DFT results

Y₆Ni₂N [P2₁/c]
functional: r²SCAN
plasma frequency: 1.69 eV
rms Fermi velocity: 1.56 ×10⁵ m/s
resistivity times mean free path: 29.4 ×10⁻¹⁶ Ω m²
lowest plasma frequency: 1.57 eV
highest plasma frequency: 1.79 eV
resistivity times mean free path along best axis: 25.7 ×10⁻¹⁶ Ω m²

VPd₆In [P4/mmm]
functional: r²SCAN
plasma frequency: 3.13 eV
rms Fermi velocity: 3.02 ×10⁵ m/s
resistivity times mean free path: 17.5 ×10⁻¹⁶ Ω m²
lowest plasma frequency: 1.80 eV
highest plasma frequency: 3.61 eV
resistivity times mean free path along best axis: 13.7 ×10⁻¹⁶ Ω m²

TaNb₂In [P4/mmm]
functional: r²SCAN
plasma frequency: 3.76 eV
rms Fermi velocity: 4.52 ×10⁵ m/s
resistivity times mean free path: 16.9 ×10⁻¹⁶ Ω m²
lowest plasma frequency: 2.76 eV
highest plasma frequency: 4.17 eV
resistivity times mean free path along best axis: 14.3 ×10⁻¹⁶ Ω m²

Y4SiTe3 [Cmmm]
functional: r2SCAN+rVV10
plasma frequency: 3.43 eV
rms Fermi velocity: 5.64 ×10⁵ m/s
resistivity times mean free path: 24.9 ×10⁻¹⁶ Ω m²
lowest plasma frequency: 3.27 eV
highest plasma frequency: 3.66 eV
resistivity times mean free path along best axis: 22.4 ×10⁻¹⁶ Ω m²

Y₂Ni₂Ir [C2/c]
functional: r²SCAN
plasma frequency: 2.38 eV
rms Fermi velocity: 2.49 ×10⁵ m/s
resistivity times mean free path: 23.5 ×10⁻¹⁶ Ω m²
lowest plasma frequency: 2.04 eV
highest plasma frequency: 2.75 eV
resistivity times mean free path along best axis: 19.4 ×10⁻¹⁶ Ω m²

Ba₃Cu₂RuO₉ [C2/m]
functional: r2SCAN+U
plasma frequency: 0.89 eV
rms Fermi velocity: 1.04 ×10⁵ m/s
resistivity times mean free path: 70.9 ×10⁻¹⁶ Ω m²
lowest plasma frequency: 0.23 eV
highest plasma frequency: 1.38 eV
resistivity times mean free path along best axis: 32.9 ×10⁻¹⁶ Ω m²

TiGaGe [Cmcm]
functional: r²SCAN
plasma frequency: 4.53 eV
rms Fermi velocity: 4.98 ×10⁵ m/s
resistivity times mean free path: 13.1 ×10⁻¹⁶ Ω m²
lowest plasma frequency: 3.83 eV
highest plasma frequency: 4.86 eV
resistivity times mean free path along best axis: 10.5 ×10⁻¹⁶ Ω m²

Y₂Co₃ [Cmce]
functional: r²SCAN
plasma frequency: 1.74 eV
rms Fermi velocity: 1.68 ×10⁵ m/s
resistivity times mean free path: 30.4 ×10⁻¹⁶ Ω m²
lowest plasma frequency: 1.24 eV
highest plasma frequency: 2.25 eV
resistivity times mean free path along best axis: 18.1 ×10⁻¹⁶ Ω m²

Sc2AgGa3 [P3m1]
functional: r²SCAN
plasma frequency: 2.48 eV
rms Fermi velocity: 4.51 ×10⁵ m/s
resistivity times mean free path: 37.0 ×10⁻¹⁶ Ω m²
lowest plasma frequency: 1.67 eV
highest plasma frequency: 2.80 eV
resistivity times mean free path along best axis: 29.7 ×10⁻¹⁶ Ω m²

LaNiZn [C2/m]
functional: r²SCAN
plasma frequency: 3.87 eV
rms Fermi velocity: 4.28 ×10⁵ m/s
resistivity times mean free path: 15.2 ×10⁻¹⁶ Ω m²
lowest plasma frequency: 2.81 eV
highest plasma frequency: 4.81 eV
resistivity times mean free path along best axis: 10.5 ×10⁻¹⁶ Ω m²

Sr₃In₈Ga₃ [Immm]
functional: r²SCAN
plasma frequency: 4.25 eV
rms Fermi velocity: 7.18 ×10⁵ m/s
resistivity times mean free path: 21.2 ×10⁻¹⁶ Ω m²
lowest plasma frequency: 4.01 eV
highest plasma frequency: 4.56 eV
resistivity times mean free path along best axis: 18.5 ×10⁻¹⁶ Ω m²

Sc₅HfGa₃ [P6₃/mcm]
functional: r²SCAN
plasma frequency: 2.43 eV
rms Fermi velocity: 2.44 ×10⁵ m/s
resistivity times mean free path: 22.1 ×10⁻¹⁶ Ω m²
lowest plasma frequency: 1.88 eV
highest plasma frequency: 3.26 eV
resistivity times mean free path along best axis: 12.4 ×10⁻¹⁶ Ω m²

PdIn₂ [Fm-3m]
functional: r²SCAN
plasma frequency: 8.23 eV
rms Fermi velocity: 12.4 ×10⁵ m/s
resistivity times mean free path: 9.16 ×10⁻¹⁶ Ω m²

Ta₁₄AuS₂ [R-3]
functional: r²SCAN
plasma frequency: 2.03 eV
rms Fermi velocity: 1.97 ×10⁵ m/s
resistivity times mean free path: 25.5 ×10⁻¹⁶ Ω m²
lowest plasma frequency: 1.93 eV
highest plasma frequency: 2.08 eV
resistivity times mean free path along best axis: 24.7 ×10⁻¹⁶ Ω m²

TaWIr₂ [Pmmm]
functional: r²SCAN
plasma frequency: 7.22 eV
rms Fermi velocity: 7.16 ×10⁵ m/s
resistivity times mean free path: 7.21 ×10⁻¹⁶ Ω m²
lowest plasma frequency: 7.04 eV
highest plasma frequency: 7.41 eV
resistivity times mean free path along best axis: 6.51 ×10⁻¹⁶ Ω m²

Rb₃MnSc₃Te₈ [R-3m]
functional: r2SCAN+rVV10
plasma frequency: 1.83 eV
rms Fermi velocity: 4.36 ×10⁵ m/s
resistivity times mean free path: 65.6 ×10⁻¹⁶ Ω m²
lowest plasma frequency: 0.26 eV
highest plasma frequency: 2.23 eV
resistivity times mean free path along best axis: 44.0 ×10⁻¹⁶ Ω m²

CaY₂ScSe₄ [P2/m]
functional: r²SCAN
plasma frequency: 4.39 eV
rms Fermi velocity: 6.09 ×10⁵ m/s
resistivity times mean free path: 16.7 ×10⁻¹⁶ Ω m²
lowest plasma frequency: 4.17 eV
highest plasma frequency: 4.58 eV
resistivity times mean free path along best axis: 15.6 ×10⁻¹⁶ Ω m²

La₈Ir₄Pd [C2/m]
functional: r²SCAN
plasma frequency: 2.59 eV
rms Fermi velocity: 3.19 ×10⁵ m/s
resistivity times mean free path: 25.2 ×10⁻¹⁶ Ω m²
lowest plasma frequency: 2.35 eV
highest plasma frequency: 2.76 eV
resistivity times mean free path along best axis: 23.4 ×10⁻¹⁶ Ω m²

Sr₂In₁₇ [R-3m]
functional: r²SCAN
plasma frequency: 4.33 eV
rms Fermi velocity: 7.26 ×10⁵ m/s
resistivity times mean free path: 20.2 ×10⁻¹⁶ Ω m²
lowest plasma frequency: 4.30 eV
highest plasma frequency: 4.41 eV
resistivity times mean free path along best axis: 19.7 ×10⁻¹⁶ Ω m²

hexagonal barium vanadium trisulfide [P6₃/mmc]
functional: r²SCAN
plasma frequency: 1.70 eV
rms Fermi velocity: 2.44 ×10⁵ m/s
resistivity times mean free path: 43.5 ×10⁻¹⁶ Ω m²
lowest plasma frequency: 0.93 eV
highest plasma frequency: 2.64 eV
resistivity times mean free path along best axis: 18.5 ×10⁻¹⁶ Ω m²

CaAu3Sn3 [P21/m]
functional: r²SCAN
plasma frequency: 3.58 eV
rms Fermi velocity: 5.60 ×10⁵ m/s
resistivity times mean free path: 23.1 ×10⁻¹⁶ Ω m²
lowest plasma frequency: 2.90 eV
highest plasma frequency: 4.03 eV
resistivity times mean free path along best axis: 18.8 ×10⁻¹⁶ Ω m²

Ir₃AuZn₄ [I4/mmm]
functional: r²SCAN
plasma frequency: 5.78 eV
rms Fermi velocity: 7.15 ×10⁵ m/s
resistivity times mean free path: 12.1 ×10⁻¹⁶ Ω m²
lowest plasma frequency: 5.39 eV
highest plasma frequency: 5.96 eV
resistivity times mean free path along best axis: 12.0 ×10⁻¹⁶ Ω m²

Ta₂NiTeSe₄ [Cmcm]
functional: r2SCAN+rVV10
plasma frequency: 1.43 eV
rms Fermi velocity: 2.82 ×10⁵ m/s
resistivity times mean free path: 73.3 ×10⁻¹⁶ Ω m²
lowest plasma frequency: 0.50 eV
highest plasma frequency: 2.19 eV
resistivity times mean free path along best axis: 33.9 ×10⁻¹⁶ Ω m²

Tl₃Cu₂PdBr₈ [P-3m1]
functional: r2SCAN+U+rVV10
plasma frequency: 1.09 eV
rms Fermi velocity: 2.34 ×10⁵ m/s
resistivity times mean free path: 103 ×10⁻¹⁶ Ω m²
lowest plasma frequency: 0.35 eV
highest plasma frequency: 1.31 eV
resistivity times mean free path along best axis: 72.0 ×10⁻¹⁶ Ω m²

Sc₃Co₇B₂ [R-3m]
functional: r²SCAN
plasma frequency: 1.66 eV
rms Fermi velocity: 1.68 ×10⁵ m/s
resistivity times mean free path: 33.4 ×10⁻¹⁶ Ω m²
lowest plasma frequency: 1.58 eV
highest plasma frequency: 1.80 eV
resistivity times mean free path along best axis: 30.7 ×10⁻¹⁶ Ω m²

Sc₆IrGa₅ [Cmmm]
functional: r²SCAN
plasma frequency: 2.55 eV
rms Fermi velocity: 3.83 ×10⁵ m/s
resistivity times mean free path: 34.2 ×10⁻¹⁶ Ω m²
lowest plasma frequency: 2.43 eV
highest plasma frequency: 2.61 eV
resistivity times mean free path along best axis: 31.3 ×10⁻¹⁶ Ω m²

Y4CuIn [P21/m]
functional: r²SCAN
plasma frequency: 1.67 eV
rms Fermi velocity: 2.14 ×10⁵ m/s
resistivity times mean free path: 42.3 ×10⁻¹⁶ Ω m²
lowest plasma frequency: 1.52 eV
highest plasma frequency: 1.84 eV
resistivity times mean free path along best axis: 35.9 ×10⁻¹⁶ Ω m²

TiCo₄Si₂ [P4₂/mnm]
functional: r²SCAN
plasma frequency: 3.00 eV
rms Fermi velocity: 2.44 ×10⁵ m/s
resistivity times mean free path: 15.5 ×10⁻¹⁶ Ω m²
lowest plasma frequency: 2.98 eV
highest plasma frequency: 3.02 eV
resistivity times mean free path along best axis: 15.2 ×10⁻¹⁶ Ω m²

Ti₅MoBi₂ [I4/mmm]
functional: r²SCAN
plasma frequency: 3.22 eV
rms Fermi velocity: 2.84 ×10⁵ m/s
resistivity times mean free path: 14.2 ×10⁻¹⁶ Ω m²
lowest plasma frequency: 2.89 eV
highest plasma frequency: 3.81 eV
resistivity times mean free path along best axis: 10.3 ×10⁻¹⁶ Ω m²

CeIr₂P₂ [P4/nmm]
functional: r²SCAN
plasma frequency: 1.95 eV
rms Fermi velocity: 2.06 ×10⁵ m/s
resistivity times mean free path: 35.5 ×10⁻¹⁶ Ω m²
lowest plasma frequency: 1.59 eV
highest plasma frequency: 2.52 eV
resistivity times mean free path along best axis: 23.5 ×10⁻¹⁶ Ω m²

Na₃Cu₄S₄ [Pbam]
functional: r²SCAN
plasma frequency: 2.03 eV
rms Fermi velocity: 3.04 ×10⁵ m/s
resistivity times mean free path: 42.3 ×10⁻¹⁶ Ω m²
lowest plasma frequency: 0.26 eV
highest plasma frequency: 3.50 eV
resistivity times mean free path along best axis: 14.5 ×10⁻¹⁶ Ω m²

NaAg₂F₄ [I4₁/amd]
functional: r²SCAN
plasma frequency: 1.03 eV
rms Fermi velocity: 1.74 ×10⁵ m/s
resistivity times mean free path: 88.1 ×10⁻¹⁶ Ω m²
lowest plasma frequency: 0.11 eV
highest plasma frequency: 1.26 eV
resistivity times mean free path along best axis: 59.3 ×10⁻¹⁶ Ω m²